Simulation summary

* orthorhombic NbSe5 (Cmcm, no. 63): r2SCAN+rVV10 plasma energy ħω_p 3.33 eV, rms Fermi velocity ⟨v_F²⟩^(1/2) 6.78 ×10⁵ m/s, product of resistivity and mean free path 31.0 ×10⁻¹⁶ Ω m², minimum plasma energy ħω_p 0.82 eV, Drude plasma energy (maximum over directions) 4.29 eV, figure of merit ρλ along the optimal transport axis 20.5 ×10⁻¹⁶ Ω m²
* monoclinic Pt2Rh3V4 (C2/m, no. 12): r²SCAN plasma energy ħω_p 2.51 eV, rms Fermi velocity ⟨v_F²⟩^(1/2) 2.10 ×10⁵ m/s, product of resistivity and mean free path 18.2 ×10⁻¹⁶ Ω m², minimum plasma energy ħω_p 2.11 eV, Drude plasma energy (maximum over directions) 2.75 eV, figure of merit ρλ along the optimal transport axis 15.9 ×10⁻¹⁶ Ω m²
* tetragonal GaGe4Ir3La2 (P-4m2, no. 115): r²SCAN plasma energy ħω_p 4.18 eV, rms Fermi velocity ⟨v_F²⟩^(1/2) 4.82 ×10⁵ m/s, product of resistivity and mean free path 14.3 ×10⁻¹⁶ Ω m², minimum plasma energy ħω_p 2.37 eV, Drude plasma energy (maximum over directions) 4.83 eV, figure of merit ρλ along the optimal transport axis 11.2 ×10⁻¹⁶ Ω m²
* AgAuZnGa (F-43m): r²SCAN plasma energy ħω_p 7.73 eV, rms Fermi velocity ⟨v_F²⟩^(1/2) 14.0 ×10⁵ m/s, product of resistivity and mean free path 11.6 ×10⁻¹⁶ Ω m²
* tetragonal Al8RhY2 (P4/mmm, no. 123): r²SCAN plasma energy ħω_p 4.69 eV, rms Fermi velocity ⟨v_F²⟩^(1/2) 7.34 ×10⁵ m/s, product of resistivity and mean free path 17.7 ×10⁻¹⁶ Ω m², minimum plasma energy ħω_p 3.25 eV, Drude plasma energy (maximum over directions) 5.26 eV, figure of merit ρλ along the optimal transport axis 14.4 ×10⁻¹⁶ Ω m²
* PrDyYb2S6 (P21/m): r2SCAN+rVV10 plasma energy ħω_p 0.67 eV, rms Fermi velocity ⟨v_F²⟩^(1/2) 0.84 ×10⁵ m/s, product of resistivity and mean free path 125 ×10⁻¹⁶ Ω m², minimum plasma energy ħω_p 0.49 eV, Drude plasma energy (maximum over directions) 0.79 eV, figure of merit ρλ along the optimal transport axis 75.0 ×10⁻¹⁶ Ω m²
* monoclinic Ca2N5W2 (C2/m, no. 12): r²SCAN plasma energy ħω_p 1.62 eV, rms Fermi velocity ⟨v_F²⟩^(1/2) 3.14 ×10⁵ m/s, product of resistivity and mean free path 61.5 ×10⁻¹⁶ Ω m², minimum plasma energy ħω_p 0.40 eV, Drude plasma energy (maximum over directions) 2.57 eV, figure of merit ρλ along the optimal transport axis 25.2 ×10⁻¹⁶ Ω m²
* trigonal Ag2Al2Ga4Mg3 (P-3m1, no. 164): r²SCAN plasma energy ħω_p 5.13 eV, rms Fermi velocity ⟨v_F²⟩^(1/2) 9.38 ×10⁵ m/s, product of resistivity and mean free path 18.6 ×10⁻¹⁶ Ω m², minimum plasma energy ħω_p 3.58 eV, Drude plasma energy (maximum over directions) 5.75 eV, figure of merit ρλ along the optimal transport axis 15.2 ×10⁻¹⁶ Ω m²
* tetragonal CuMg4Ni3 (P4/mmm, no. 123): r²SCAN plasma energy ħω_p 5.92 eV, rms Fermi velocity ⟨v_F²⟩^(1/2) 6.78 ×10⁵ m/s, product of resistivity and mean free path 10.6 ×10⁻¹⁶ Ω m², minimum plasma energy ħω_p 5.52 eV, Drude plasma energy (maximum over directions) 6.11 eV, figure of merit ρλ along the optimal transport axis 9.82 ×10⁻¹⁶ Ω m²
* MgNiRuGa (Pmmm): r²SCAN plasma energy ħω_p 4.94 eV, rms Fermi velocity ⟨v_F²⟩^(1/2) 6.00 ×10⁵ m/s, product of resistivity and mean free path 12.5 ×10⁻¹⁶ Ω m², minimum plasma energy ħω_p 3.91 eV, Drude plasma energy (maximum over directions) 5.59 eV, figure of merit ρλ along the optimal transport axis 10.0 ×10⁻¹⁶ Ω m²
* tetragonal InS5Sn4 (I4/m, no. 87): r²SCAN plasma energy ħω_p 2.47 eV, rms Fermi velocity ⟨v_F²⟩^(1/2) 5.96 ×10⁵ m/s, product of resistivity and mean free path 49.3 ×10⁻¹⁶ Ω m², minimum plasma energy ħω_p 2.37 eV, Drude plasma energy (maximum over directions) 2.65 eV, figure of merit ρλ along the optimal transport axis 40.9 ×10⁻¹⁶ Ω m²
* monoclinic CuSe5Y6 (C2/m, no. 12): r²SCAN plasma energy ħω_p 2.33 eV, rms Fermi velocity ⟨v_F²⟩^(1/2) 4.08 ×10⁵ m/s, product of resistivity and mean free path 39.6 ×10⁻¹⁶ Ω m², minimum plasma energy ħω_p 2.28 eV, Drude plasma energy (maximum over directions) 2.39 eV, figure of merit ρλ along the optimal transport axis 37.7 ×10⁻¹⁶ Ω m²
* monoclinic PdRhSe4Ti (Cm, no. 8): r²SCAN plasma energy ħω_p 2.70 eV, rms Fermi velocity ⟨v_F²⟩^(1/2) 3.17 ×10⁵ m/s, product of resistivity and mean free path 23.4 ×10⁻¹⁶ Ω m², minimum plasma energy ħω_p 2.04 eV, Drude plasma energy (maximum over directions) 3.06 eV, figure of merit ρλ along the optimal transport axis 20.1 ×10⁻¹⁶ Ω m²
* orthorhombic YbCmS3 (Cmcm, no. 63): r²SCAN plasma energy ħω_p 0.90 eV, rms Fermi velocity ⟨v_F²⟩^(1/2) 1.24 ×10⁵ m/s, product of resistivity and mean free path 118 ×10⁻¹⁶ Ω m², minimum plasma energy ħω_p 0.66 eV, Drude plasma energy (maximum over directions) 1.07 eV, figure of merit ρλ along the optimal transport axis 85.3 ×10⁻¹⁶ Ω m²
* Ag6InSb (Pmm2): r²SCAN plasma energy ħω_p 5.62 eV, rms Fermi velocity ⟨v_F²⟩^(1/2) 9.22 ×10⁵ m/s, product of resistivity and mean free path 15.1 ×10⁻¹⁶ Ω m², minimum plasma energy ħω_p 5.11 eV, Drude plasma energy (maximum over directions) 6.47 eV, figure of merit ρλ along the optimal transport axis 12.4 ×10⁻¹⁶ Ω m²
* cubic HfZn2Zr (Fm-3m, no. 225): r²SCAN plasma energy ħω_p 2.27 eV, rms Fermi velocity ⟨v_F²⟩^(1/2) 4.47 ×10⁵ m/s, product of resistivity and mean free path 43.9 ×10⁻¹⁶ Ω m²
* YPtAl3 (I4mm): r²SCAN plasma energy ħω_p 5.10 eV, rms Fermi velocity ⟨v_F²⟩^(1/2) 6.81 ×10⁵ m/s, product of resistivity and mean free path 13.3 ×10⁻¹⁶ Ω m², minimum plasma energy ħω_p 5.09 eV, Drude plasma energy (maximum over directions) 5.11 eV, figure of merit ρλ along the optimal transport axis 13.2 ×10⁻¹⁶ Ω m²
* NbPd2Cu2 (C2/m): r²SCAN plasma energy ħω_p 3.47 eV, rms Fermi velocity ⟨v_F²⟩^(1/2) 4.44 ×10⁵ m/s, product of resistivity and mean free path 19.6 ×10⁻¹⁶ Ω m², minimum plasma energy ħω_p 2.31 eV, Drude plasma energy (maximum over directions) 4.08 eV, figure of merit ρλ along the optimal transport axis 14.4 ×10⁻¹⁶ Ω m²
* Na3Cr3TaSe8 (R-3m): r²SCAN plasma energy ħω_p 1.82 eV, rms Fermi velocity ⟨v_F²⟩^(1/2) 4.12 ×10⁵ m/s, product of resistivity and mean free path 62.0 ×10⁻¹⁶ Ω m², minimum plasma energy ħω_p 0.18 eV, Drude plasma energy (maximum over directions) 2.23 eV, figure of merit ρλ along the optimal transport axis 41.5 ×10⁻¹⁶ Ω m²
* Zr3Fe4Ge2 (P-62m): r²SCAN plasma energy ħω_p 2.20 eV, rms Fermi velocity ⟨v_F²⟩^(1/2) 2.04 ×10⁵ m/s, product of resistivity and mean free path 22.7 ×10⁻¹⁶ Ω m², minimum plasma energy ħω_p 1.66 eV, Drude plasma energy (maximum over directions) 3.00 eV, figure of merit ρλ along the optimal transport axis 13.0 ×10⁻¹⁶ Ω m²
* monoclinic Ac2MnN4 (P21/m, no. 11): r²SCAN plasma energy ħω_p 1.16 eV, rms Fermi velocity ⟨v_F²⟩^(1/2) 1.56 ×10⁵ m/s, product of resistivity and mean free path 61.3 ×10⁻¹⁶ Ω m², minimum plasma energy ħω_p 0.62 eV, Drude plasma energy (maximum over directions) 1.69 eV, figure of merit ρλ along the optimal transport axis 30.5 ×10⁻¹⁶ Ω m²
* monoclinic AuBiLa (C2/m, no. 12): r2SCAN+rVV10 plasma energy ħω_p 1.96 eV, rms Fermi velocity ⟨v_F²⟩^(1/2) 3.51 ×10⁵ m/s, product of resistivity and mean free path 51.9 ×10⁻¹⁶ Ω m², minimum plasma energy ħω_p 1.56 eV, Drude plasma energy (maximum over directions) 2.39 eV, figure of merit ρλ along the optimal transport axis 38.9 ×10⁻¹⁶ Ω m²
* tetragonal Ba2Ga3InSn4 (P-4m2, no. 115): r²SCAN plasma energy ħω_p 5.18 eV, rms Fermi velocity ⟨v_F²⟩^(1/2) 9.12 ×10⁵ m/s, product of resistivity and mean free path 18.8 ×10⁻¹⁶ Ω m², minimum plasma energy ħω_p 1.42 eV, Drude plasma energy (maximum over directions) 6.27 eV, figure of merit ρλ along the optimal transport axis 13.2 ×10⁻¹⁶ Ω m²
* tetragonal Bi2HgSn2 (P4/mbm, no. 127): r2SCAN+rVV10 plasma energy ħω_p 5.63 eV, rms Fermi velocity ⟨v_F²⟩^(1/2) 8.73 ×10⁵ m/s, product of resistivity and mean free path 14.7 ×10⁻¹⁶ Ω m², minimum plasma energy ħω_p 4.79 eV, Drude plasma energy (maximum over directions) 7.02 eV, figure of merit ρλ along the optimal transport axis 9.79 ×10⁻¹⁶ Ω m²